DFT results

Mg6SiO8 [Fm-3m]; DD-r2SCANH; excess of the smallest direct bandgap over the fundamental bandgap at the DD-r2SCANH level 0.02 eV
rhombohedral Bi4Te3 [R-3m, #166]; r2SCAN+D3(BJ); V/N 35.0 Å^3/atom
cubic Ag3Mn [Pm-3m, #221], on the lattice of MnPt3; WC; DOS within ~0.2 eV of E_F 0.740 states/eV per atom; average Fermi velocity 3.716 10⁵ m/s; spin polarization P close to the Fermi level -60.52 %; largest local spin magnetic moment μ_spin 3.775 μB
Sr6Os2ON6 [R-3]; DFT-r2SCAN; mean atoms-in-molecules (AIM) charge on Sr 1.47 e; mean atoms-in-molecules (AIM) charge on Os 0.86 e; mean atoms-in-molecules (AIM) charge on O -1.50 e; mean atoms-in-molecules (AIM) charge on N -1.47 e
monoclinic BeMgSe2 [Cm, #8], point defect Po_Se (next to 1 Be), 1 in 24; DFT-HSE06; theoretical widest gap in the density of states around E_F 3.165 eV; theoretical occupied-unoccupied gap 3.165 eV
Y6FeBi2 [P-62m]; DFT-r2SCAN; max. atomic moment 2.80 μB; spontaneous magnetization 0.02 T; absolute value of the spin polarization at E_F 2 %
rhombohedral CuO6ScSi2 [R32, #155]; SevenNet-0 (machine-learned potential); V/N 8.9 Å^3/atom
tetragonal O3SrTi [I4/mcm, #140], electrons; HSE06+SOC; 600 K Seebeck coefficient when doped to 1e+18 carriers per cubic centimeter -698 uV/K; 600 K Seebeck coefficient when doped to 1e+19 carriers per cubic centimeter -500 uV/K; 600 K Seebeck coefficient when doped to 1e+20 carriers per cubic centimeter -305 uV/K; 600 K Seebeck coefficient when doped to 1e+21 carriers per cubic centimeter -131 uV/K
SnTa3S6 [P63/mcm]; DFT-r2SCAN; plasma energy ħω_p along a 2.9 eV; plasma energy along the c axis 0.67 eV
hexagonal PdSnY [P-62m, #189], (10-10)-oriented surface, top layer half a layer of PdSnY, then Sn; DFT-r2SCAN; perpendicular relaxation of the outermost palladium atoms away from the slab's central plane -0.24 Å; perpendicular relaxation of the outermost yttrium atoms away from the slab's central plane -0.26 Å; perpendicular relaxation of the outermost tin atoms away from the slab's central plane 0.16 Å
triclinic Bi4O11Ta2 [P-1, #2], point defect v_Bi, site 2i at 0.26 0.37 0.02, in the growth that favours it most; r2SCAN with HSE06 band edges; defect formation energy at mid-gap 0.61 eV
tetragonal Si2Y3 [P4/mbm, #127]; MS-PBEl; DOS within ~0.4 eV of E_F 0.755 states/eV per atom
orthorhombic CrMo4W4 [Fmmm, #69], (010)-oriented surface, 4.7 Å film; DFT-HSE06; theoretical energy band gap 0.00 eV
MnMo2O8 [P-1]; r2SCAN+U+rVV10; interlayer d-spacing of the bulk 6.03 Å; shortest distance between atoms in adjacent layers 2.82 Å
cubic La4O [Pm-3m, #221]; PET-OMAD-S (machine-learned potential); lowest zone-center optical phonon frequency (negative if imaginary) 37.87 cm⁻¹
hexagonal BMg3N3; DFT-r2SCAN; modulus of rigidity 41 GPa; E-modulus 110 GPa
rhombohedral S12Si3Y4 [R3c, #161]; DFT-r2SCAN; energy above the convex hull 16 meV per atom; cohesion energy 5.09 eV atom⁻¹; mass density 3.42 g/cm3; vs experiment: density = 3.5 g/cm³ (trigonal, X-ray density)
hexagonal CuGa2Mg3Rh3 [P-62m, #189]; DFT-r2SCAN; mean atoms-in-molecules (AIM) charge on Mg 1.59 e; mean atoms-in-molecules (AIM) charge on Rh -1.21 e; mean atoms-in-molecules (AIM) charge on Cu -1.12 e; mean atoms-in-molecules (AIM) charge on Ga 0.00 e
orthorhombic CScW [Pmmn, #59], no spin; DFT-r2SCAN; theoretical energy band gap 0.00 eV
orthorhombic CoFe2 [Cmmm, #65]; DFT-r2SCAN; plasma energy 5.99 eV; rms electron group velocity at E_F 6.21 ×10⁵ m/s; resistivity–mean free path product (ρλ) 11.5 ×10⁻¹⁶ Ω m²; smallest principal plasma frequency 5.84 eV; ω_p,max 6.17 eV; product of resistivity and electron mean free path along the most favourable axis 11.3 ×10⁻¹⁶ Ω m²
tetragonal AsPRu2Y [I4mm, #107]; DFT-r2SCAN (remark: without LO-TO splitting); highest optical phonon frequency at Γ 377 cm⁻¹
trigonal BaSb2Sr2 [P-3m1, #164]; r2SCAN+rVV10; modulus of rigidity 13.1 GPa; E-modulus 33.8 GPa; Poisson's coefficient ν 0.29; mass density 4.39 g/cm3; bulk modulus of elasticity 23.2 GPa; A^U 2.9
triclinic AgO8SrW2 [P-1, #2]; DFT-r2SCAN; conduction-band effective mass 3.60 m_e
orthorhombic Ge2Ni4Si2Ti3 [Immm, #71], -1% biaxial strain in the (001) plane; DFT-r2SCAN; maximum first-shell bond length around silicon 2.288 Å; ε_zz (z normal to the (001) plane) 0.591 %